Calculated properties

Crystal & Symmetry & Functional & Unit cell volume [Å³] & Number of formula units Z & Volume per atom [Å³] \\
\hline
Au$_4$NaCs$_3$ & P4/mmm & DFT (r2SCAN) & 273.1 & 1 & 34.14 \\